DFT results

Formula  Space group  Case  Theory  Result
HgIn₄P₄S  R3m  -  r²SCAN and r²SCAN+rVV10  electronic permittivity 9.48; ionic permittivity 4.96; refractive index 3.08; birefringence 0.044; reflectance below the gap 0.260; electronic polarisability 45.0 Å³ per formula unit
RbBiOsO₆  P312  -  HSE06  calculated band gap 1.21 eV
MgAgAs-type TiPtGe  -  (110) plane strained biaxially by -3%  TPSS  volume 17.1 Å³/atom
Hf₂PdSb₃  P4̄m2  -  Ziman's formula (on r²SCAN's electron-phonon coupling, with PBEsol's spin-orbit correction)  rise of the phonon-limited resistivity with temperature at 300 K in r2SCAN, with any correction for spin-orbit coupling 0.346 % per K